Computed values

Formula  Symmetry  System  Method  Result  experiment
SrCd2As2  #164  -  HSE06  computed direct band gap 0.93 eV  -
Hg3MoO6  P-1  -  r2SCAN+rVV10  rigidity modulus 19 GPa; Young's modulus (Y) 49 GPa  -
SrSnO3  Imma  -  a calculation of effective masses (r2SCAN on HSE06's structure, without spin-orbit coupling)  abs(Ev↑ − Ev↓) 0.00 eV  -
TaBeAlSi  #119  -  r2SCAN  formation enthalpy -0.29 eV/atom  -
ScTeBr  #59  -  r2SCAN+D4  volume per atom 30.7 Å3/atom  -
RbRhHg4  #123  -  r2SCAN  magnetic moment 0.00 μB per atom  -
KYS2  #166  biaxially strained by -1.5% in the (0001) plane  PBEsol  bulk modulus 51 GPa  -
FrHgSb  #194  -  optB86b-vdW  mass density 7.33 g cm⁻³; energy relative to competing phases -34 meV/atom; Fermi-level density of states 0.05 per eV per atom  -
Cs2NaAgCl6  #225  -  r2SCAN+rVV10  mass density 3.61 g cm⁻³; energy relative to competing phases 49 meV/atom; energy of cohesion 2.96 eV/atom  -
MnUO4 (manganese monouranate)  #166  -  r2SCAN+U  mass density 8.30 g cm⁻³  MnUO4 (Imma): density 7.38 g/cm³ (directly measured, about 2% below X-ray density)
FeO (iron monoxide)  #142  -  r2SCAN+U  maximum altermagnetic spin splitting 1.23 eV; avg. altermagnetic splitting ΔE_avg 0.386 eV; altermagnetic (AM) stabilisation energy ΔE = min(E_non-AM) − min(EAM) 13.8 meV per magnetic atom  -
LaRu2Si2  #69  -  LDA  volume per atom 17.0 Å3/atom  -
K4(CO3)(O2)  #4  -  PBEsol  computed E_gap 2.00 eV  -
NbBe2C2  P-3m1  -  r2SCAN  magnetic moment 0.00 μB per atom  -
Pb5Br4F6  #139  -  r2SCAN  bulk modulus 42 GPa  -
AlSb  F-43m  +1.5% uniaxial strain along [111]  GLLB-SC  hole conductivity effective mass (directional harmonic mean) 0.219 mₑ  unstrained AlSb (F-43m): hole mass 0.4 m_e
YZn2  #74  -  PBEsol  mass density 6.36 g cm⁻³; Fermi-level density of states 0.64 per eV per atom  -
LiSrScF6  #5  -  DD-r2SCANH with spin-orbit coupling  computed E_gap 13.26 eV  -
ZrSSe  #156  nanosheet, 5 ML  PET-MAD-S 1.6+D3(BJ) (machine-learned potential)  cleavage energy Ecl 0.36 J m-2  -
Bi4SnTe7  #164  -  optB86b-vdW  mass density 7.47 g cm⁻³; energy relative to competing phases 4 meV/atom  -
AcNiGe2  #141  -  r2SCAN  volume per atom 20.7 Å3/atom  -
YPt2Si  #62  -  PBE  formation enthalpy -1.17 eV/atom  -
TiZnTe4  #10  -  PBEsol  volume per atom 27.1 Å3/atom  -
LuIrH3  Pm-3m  -  r2SCAN  mass density 12.89 g cm⁻³; energy of cohesion 4.15 eV/atom; Fermi-level density of states 0.25 per eV per atom  -
AcOI (actinium oxide iodide)  #129  (001)-oriented surface  r2SCAN+rVV10  specific surface energy 0.14 J m-2  -
NiO(OH) (nickel(III) oxide hydroxide)  #8  -  r2SCAN+U  computed direct band gap 0.64 eV  -
GdMg4Pd5  #83  -  r2SCAN  site magnetic moment (max.) 7.06 μ_B; magnetisation μ0M 0.00 T; Fermi-level spin polarization magnitude 0.0 %; energetic preference for ferromagnetism over the lowest-lying alternative ordering -3 meV per magnetic atom  -
Ti3Mo5  #12  -  PET-MAD-S 1.6 (machine-learned potential)  lowest ω_opt(Γ) (< 0 if imaginary) 131.1 cm-1  -
MgPt4Ga4  #166  -  r2SCAN  formation enthalpy -0.66 eV/atom  -
SnPtSe4  #12  nanosheet, layer number N = 1  PBE+D3(BJ)  cleavage energy Ecl 0.43 J m-2  -
CsAlSiO4  #173  -  r2SCAN  formation enthalpy -3.02 eV/atom  -
Cs2CN2  C2/m  -  r2SCAN  volume per atom 24.2 Å3/atom  -